Calculated properties

zinc-blende ZnS (F-43m); GGA-PBEsol; volume of the conventional unit cell (Z = 4) 153.2 Å³
IrAsTe (P2₁3, #198); GGA-PBEsol; cell volume (Z = 4) 234.3 Å³
Fr₄Pd₂SbAs (Amm2, #38); GGA-PBEsol; unit-cell volume 625.8 Å³; number of formula units Z 2
Pd5ZnAs (P4/mmm); PET-OMat-S (machine-learned potential); cell volume V (Z = 1) 110.6 Å³
BaHfIrAl (F4̄3m, #216); HSE03; conventional cell volume 323.4 Å³; number of formula units Z 4
TiTe₂Se (P2₁/m, #11); LDA; unit-cell volume 189.2 Å³; number of formula units Z 2; volume per atom 23.65 Å³
Mg₄CuAg₃Sb₄ (P4̄3m, #215); LDA; cell volume (12 atoms) 252.4 Å³
double perovskite strontium aluminum tantalate (Fm3̄m, #225); WC; unit cell volume (40 atoms) 471.9 Å³; volume per atom 11.80 Å³
Cs₂AgCuO₂ (Pnnm, #58); r²SCAN; cell volume 335.8 Å³; number of atoms in the cell 12
In₆O₃N₂ (C2/m, #12); HSE06; cell volume (22 atoms) 332.4 Å³; volume per atom 15.11 Å³
CaNi₂B₂ (I4/mmm, #139); r²SCAN; unit cell volume (Z = 2) 123.2 Å³
Mg₅Sn₂Ge₂ (Cmce, #64); r²SCAN; cell volume V (Z = 4) 780.8 Å³
Ba₂CoCl₆ (P2₁/c, #14); r2SCAN+U+rVV10; conventional cell volume 932.4 Å³; number of atoms in the cell 36; volume per atom 25.90 Å³
Ni₅SiAs (P4/mmm, #123); MACE-MPA-0 (machine-learned potential); cell volume V (7 atoms) 83.63 Å³
KBe₂BO₃F₂ (R3̄c, #167); PBE+D3; volume of the unit cell (hexagonal axes) 650.5 Å³; number of atoms in the cell 54
Mo₂NiCuP₄ (P3̄m1, #164); r²SCAN; volume of the conventional unit cell 111.2 Å³; number of atoms in the cell 8